compound & method & result \\
\hline
β-Ga2O3/β-Al0.25Ga1.75O3 on β-AlIn0.25Ga0.75O3(001) & a dielectric-dependent hybrid with spin–orbit coupling & conduction band offset of β-Al0.25Ga1.75O3 with respect to β-Ga2O3 0.181 eV; calculated E_g(β-Ga2O3) 5.10 eV; calculated E_g(β-Al0.25Ga1.75O3) 5.30 eV \\
AlAs0.5Sb0.5/GaAs0.3125Sb0.6875 on InP(001) & HSE06 with spin–orbit coupling & conduction band offset of GaAs0.3125Sb0.6875 with respect to AlAs0.5Sb0.5 -0.262 eV; valence band offset of AlAs0.5Sb0.5 with respect to GaAs0.3125Sb0.6875 -0.652 eV; calculated E_g(AlAs0.5Sb0.5) 1.566 eV; calculated E_g(GaAs0.3125Sb0.6875) 0.652 eV \\